1. TaSe2H (space group Cm): rev-vdW-DF2 unit cell volume 136.6 Å³, number of atoms in the cell 8
2. C10H8Cl2AuI2N2 (space group P-1): r²SCAN+D3(BJ)-ATM volume of the unit cell 348.1 Å³, number of atoms in the cell 25
3. B4NPAs2 (space group Pmm2): GFN1-xTB (tight binding) volume of the conventional unit cell 115.6 Å³, number of atoms in the cell 8, volume per atom 14.45 Å³
4. Cu2Ga2SSe3 (space group C2): r²SCAN unit cell volume 335.3 Å³, number of formula units Z 2